{"compound": "Hf₂ZrC₂N", "space_group": "P3m1, no. 156", "method": "r²SCAN", "unit cell volume [Å³]": 74.34, "number of atoms in the cell": 6}
{"compound": "BaV2HfO6", "space_group": "P4/mmm", "method": "SevenNet-l3i5 (machine-learned potential)", "unit cell volume [Å³]": 119.5, "number of atoms in the cell": 10}
{"compound": "Ca2NbSnO6", "space_group": "P4/mmm", "method": "GGA-PBEsol", "unit cell volume [Å³]": 129.3, "number of formula units Z": 1}
{"compound": "V₂O₃F", "space_group": "Cmcm, no. 63", "method": "r²SCAN+U", "unit cell volume [Å³]": 506.9, "number of atoms in the cell": 48, "volume per atom [Å³]": 10.56}
{"compound": "InCu₂GaO₄", "space_group": "P3̄m1, no. 164", "method": "MACE-MPA-0 (machine-learned potential)", "unit cell volume [Å³]": 103.6, "number of formula units Z": 1, "volume per atom [Å³]": 12.95}
{"compound": "LaHBrI", "space_group": "R3m, no. 160", "method": "PET-MAD-S 1.6+D3(BJ) (machine-learned potential)", "unit cell volume (hexagonal axes) [Å³]": 332.6, "number of atoms in the cell": 12, "volume per atom [Å³]": 27.72}
{"compound": "Se5S", "space_group": "C2", "method": "r²SCAN", "unit cell volume [Å³]": 347.5, "number of formula units Z": 2}
{"compound": "YAuO₃", "space_group": "P2₁/m, no. 11", "method": "r²SCAN", "unit cell volume [Å³]": 128.0, "number of atoms in the cell": 10}
{"compound": "TiVC", "space_group": "R-3m", "method": "r²SCAN", "unit cell volume (hexagonal axes) [Å³]": 216.0, "number of formula units Z": 6, "volume per atom [Å³]": 12.00}
{"compound": "CsPtSb", "space_group": "P63/mmc", "method": "GGA-PBE", "unit cell volume [Å³]": 214.6, "number of atoms in the cell": 6}
{"compound": "Sr₃LiPd₃", "space_group": "Cmcm, no. 63", "method": "HSE12s", "unit cell volume (Z = 4) [Å³]": 725.5}
{"compound": "Bi₂GeO₄F₂", "space_group": "I4/mmm, no. 139", "method": "GGA-PBE", "unit cell volume (Z = 2) [Å³]": 225.5}
{"compound": "alpha-diarsenic triselenide", "method": "r²SCAN+rVV10", "unit cell volume [Å³]": 523.0, "number of atoms in the cell": 20}
{"compound": "ZrS₂Br₂", "space_group": "C2/m, no. 12", "method": "PET-OMat-S+D3(BJ) (machine-learned potential)", "unit cell volume (20 atoms) [Å³]": 512.7, "volume per atom [Å³]": 25.63}
{"compound": "K2Hf(AsO4)2", "space_group": "P-3", "method": "r²SCAN", "unit cell volume [Å³]": 222.8, "number of formula units Z": 1, "volume per atom [Å³]": 17.14}
{"compound": "Cd2Hg3Se5", "space_group": "R3m", "method": "GGA-PBEsol", "unit cell volume (hexagonal axes) [Å³]": 856.6, "number of atoms in the cell": 30}
{"compound": "Sr₂SnMnO₆", "space_group": "P4/mmm, no. 123", "method": "GGA-PBE", "remark": "not the ground state", "unit cell volume (10 atoms) [Å³]": 126.8}
{"compound": "Sc2Re3Os", "space_group": "P63/mmc", "method": "r²SCAN", "unit cell volume [Å³]": 203.3, "number of formula units Z": 2}
{"compound": "ZrGe₃O₈", "space_group": "C222, no. 21", "method": "GGA-PBE", "unit cell volume (Z = 2) [Å³]": 291.1}
{"compound": "Ag₂CdPbO₄", "space_group": "I4̄2m, no. 121", "method": "HSE", "unit cell volume (16 atoms) [Å³]": 276.1}
{"compound": "Sr2BiV3O11", "space_group": "P-1", "method": "r²SCAN", "unit cell volume [Å³]": 491.0, "number of formula units Z": 2}
{"compound": "In₂Al₂B₃N₇", "space_group": "Imm2, no. 44", "method": "r²SCAN", "unit cell volume (Z = 2) [Å³]": 265.8}
{"compound": "Eu₂SeTe", "space_group": "R3̄m, no. 166", "method": "GGA-PBE", "unit cell volume (hexagonal axes, 12 atoms) [Å³]": 376.0}
{"compound": "CdBe₂Te₃", "space_group": "Cc, no. 9", "method": "r²SCAN+rVV10", "unit cell volume [Å³]": 621.8, "number of atoms in the cell": 24}